First-principles data

[DFT-r2SCAN] RbCON4H in P-1: elastic stiffness C24 = -5.7 GPa, elastic stiffness C25 = -1.0 GPa, elastic stiffness C26 = 2.6 GPa, elastic stiffness C34 = 0.5 GPa, elastic stiffness C35 = -1.3 GPa, elastic stiffness C36 = -0.3 GPa
[r2SCAN+rVV10] MgTe in P63/mmc: elastic stiffness C11 = 92.4 GPa, elastic stiffness C12 = 34.3 GPa, elastic stiffness C13 = 28.3 GPa, elastic stiffness C33 = 99.7 GPa, elastic stiffness C44 = 27.6 GPa